Calculated properties

Q: What does r2SCAN meta-GGA give for N on the S site in luzonite Cu₃AsS₄ (1 of 16 replaced)?
A: The substitution energy is 1.94 eV.

Q: What does HSE06 hybrid DFT give for Zn on the Co site in delafossite PtCoO₂ (1 of 7 replaced)?
A: The substitution energy is 0.91 eV.

Task: estimate the r2SCAN+SOC result for Zn substituting for Sn (site 1 of 2) in AuAg12Sn3 [Amm2] (1 in 6) (remark: doubtful: it includes the strain energy of another functional's geometry).
Answer: substitution energy -0.05 eV

Task: estimate the DFT (PBEsol) result for O on the F site in MnTiF₆ [Fm-3m] (1 of 24 replaced).
Answer: substitution energy 1.47 eV

Task: estimate the DFT-LDA result for Ta on the Mo site in MoAgCl₆ [R-3] (1 of 4 replaced) (remark: doubtful: it includes the strain energy of another functional's geometry).
Answer: substitution energy -2.76 eV

Q: What does HSE06 hybrid DFT give for Si substituting for Ga (site 4 of 7) in Ga7AlN6As2 [P3m1] (1 in 21)?
A: The substitution energy is 0.37 eV.

Task: estimate the r2SCAN meta-GGA result for Ga on the Si site in BeSiSb₂ [I-42d] (1 of 8 replaced).
Answer: substitution energy -0.34 eV

Task: estimate the r2SCAN meta-GGA result for Ta substituting for Ca in CaIrAl4Si2 [P4/mmm] (1 in 4).
Answer: substitution energy 4.51 eV

Task: estimate the r2SCAN+SOC result for As substituting for Te (site 1 of 2) in ScInTe2 [R3m] (1 in 14) (remark: doubtful: it includes the strain energy of another functional's geometry).
Answer: substitution energy 0.69 eV

Q: What does r2SCAN meta-GGA give for Ge on the As site (site 1 of 2) in In₈N₃As₅ [I-4m2] (1 of 10 replaced)?
A: The substitution energy is 1.22 eV.

Task: estimate the r2SCAN+SOC result for W substituting for Ti in Hf2TiInN [P4/mmm] (1 in 6).
Answer: substitution energy 1.73 eV

Q: What does DFT (PBEsol) give for Ge on the In site (site 2 of 3) in In₃GaAl₂As₆ [Cm] (1 of 9 replaced)?
A: The substitution energy is 1.02 eV.

Task: estimate the r2SCAN+D3(BJ) result for Ga on the Al site in BaSb₂Al₂O₇ [R32] (1 of 8 replaced) (remark: doubtful: it includes the strain energy of another functional's geometry).
Answer: substitution energy 3.25 eV

Q: What does PET-OMat-S (machine-learned potential) give for Pb on the Co site in C15 NbCo₂ [Fd-3m] (1 of 16 replaced)?
A: The substitution energy is 2.19 eV.

Q: What does r2SCAN+rVV10 give for Zn on the Pd site (site 2 of 3) in Hf₃Pd₅ [P4/mmm] (1 of 20 replaced) (remark: doubtful: it includes the strain energy of another functional's geometry)?
A: The substitution energy is 0.73 eV.

Task: estimate the MS-PBEl result for Cu on the Pd site in Ti₆PdAu [Pm-3] (1 of 4 replaced) (remark: doubtful: it includes the strain energy of another functional's geometry).
Answer: substitution energy 1.32 eV